Computed values

When the rubidium gold carbide RbAuC2 (P42/mmc) is calculated with hybrid DFT (HSE06), the cell volume (Z = 2) is 224.6 Å³. We ran DFT (r2SCAN) on the nickel palladium oxide NiPdO3 (R-3) and found that its cell volume (hexagonal axes) is 305.7 Å³ and its number of atoms in the cell is 30.